formula & space group & functional & ρ × λ (worst axis) [×10⁻¹⁶ Ω m²] \\
\hline
Mg$_2$TiRh$_3$ & Cmmm & r²SCAN & 16.0 \\